Computed values

ordered Mg0.25Cd0.5Zn0.25Te0.75Se0.25 (P1) / MACE-MPA-0 (machine-learned potential) / unit-cell volume (8 atoms): 260.2 Å³
Cl3HgLi (Pm-3m) / r2SCAN / volume of the unit cell: 144.6 Å³ / number of atoms in the cell: 5
Zr3HfO8 (Pmmm) / PBEsol / unit cell volume: 129.2 Å³ / number of atoms in the cell: 12
AlAs2Ga3GeSe (Cm) / MACE-MPA-0+D3(BJ) (machine-learned potential) / unit cell volume (16 atoms): 370.6 Å³
Cd2HgS2SnTe2 (Cm) / PET-OMat-S (machine-learned potential) / cell volume (Z = 2): 524.8 Å³
Ca2Pd2Li (Immm) / r2SCAN+D3(BJ)-ATM / cell volume (10 atoms): 210.6 Å³
CdInO4Sc (R3m) / PBE / volume of the unit cell (hexagonal axes): 299.0 Å³ / number of atoms in the cell: 21
AgCl4 (C2/m) / r2SCAN+D3(BJ) / cell volume: 550.6 Å³ / number of atoms in the cell: 20 / volume per atom: 27.53 Å³
AlB4Ir4Zn (C2/m) / PET-OMat-S (machine-learned potential) (remark: doubtful: it relaxed to a cell whose proportions differ from the given one's by over 8%) / unit cell volume: 226.8 Å³ / number of atoms in the cell: 20
Be3CdO4 (I-42m) / PBE+D3(BJ) / unit-cell volume (16 atoms): 140.6 Å³
In5P2Sb3 (Imm2) / PBEsol / volume of the unit cell: 608.6 Å³ / number of formula units Z: 2
Ca2Cu2Mg (Immm) / r2SCAN / volume of the conventional unit cell: 229.2 Å³ / number of atoms in the cell: 10 / volume per atom: 22.92 Å³
NaSbTe2 (R-3m) / r2SCAN+rVV10 / unit cell volume (hexagonal axes): 372.0 Å³ / number of atoms in the cell: 12
MgCd4S3Se2 (R3m) / PBEsol / volume of the conventional unit cell (hexagonal axes): 767.6 Å³ / number of formula units Z: 3
AsInPt5 (P4/mmm) / PBEsol / volume of the unit cell (Z = 1): 113.2 Å³
face-centered cubic Pb / r2SCAN / unit cell volume (4 atoms): 123.7 Å³